Simulation summary

r2SCAN shifted to the HSE06 gap gives Sr2AgGaF8 in C2/m, monoclinic a refractive index at 589 nm (along b) of 1.50, a refractive index at 589 nm (along a) of 1.50 and a refractive index at 589 nm (perpendicular to the ab plane) of 1.51. r2SCAN+rVV10 gives antimonene on WS2 a binding energy of 13.6 meV/Å², a spacing of 3.64 Å and an interface dipole of -0.0192 eV. B1WC gives ordered Si0.3Ge0.7 in R3m, rhombohedral (+2% isotropic strain within the (0001) plane) a calculated band gap of 0.76 eV. DFT-HSE06 predicts that ordered Cd0.5Zn0.5Se0.75Te0.25 in C2, monoclinic (+1% (001) biaxial strain, out-of-plane dimension fixed) has a calculated band gap of 1.62 eV. r2SCAN+SOC gives Cd substituting for In in CuInBrI3 in P1 (1 in 5) (remark: doubtful: it includes the strain energy of another functional's geometry) a substitution energy of 0.60 eV. HSE06+BSE predicts that NaCdIrH6 in F-43m, cubic (under 2.5 GPa) has an energy of the lowest bright exciton of 4.638 eV and a refractive index at 589 nm with excitons of 2.417. DFT-r2SCAN predicts that Pm2O3 in C2/m has an elastic constant (C11) of 168 GPa, an elastic constant (C12) of 127 GPa, an elastic constant (C13) of 75.7 GPa, an elastic constant (C22) of 248 GPa, an elastic constant (C23) of 98.8 GPa and an elastic constant (C33) of 271 GPa. DFT-HSE06 gives FeNiPd7 in Fmm2 a net magnetic moment of 0.78 μB per atom. band alignment in G0W0 (on r2SCAN's bands) predicts that the GaOF(001) surface in Pmmn, orthorhombic has a surface ionisation energy by G0W0 of 9.84 eV and a surface electron affinity by G0W0 at the most stable face of 4.04 eV. HISS predicts that YZrTiNi9 in R3m, rhombohedral (+1% isotropic strain within the (0001) plane) has a calculated band gap of 0.00 eV. r2SCAN+rVV10 gives C16H19NO2S in P-1, triclinic a hole mass (along a) of 4.1 m_e. r2SCAN+DMFT at 600 K with a fixed double counting predicts that Fe3RhAl4 in P4/mmm (double counting: fixed, bands: r2scan, kelvin: 600) has a magnetic ions' share of the states at the poorer edge of the gap by DMFT, taken as 0 if there is no gap or a wide band sets it of 0.00 %.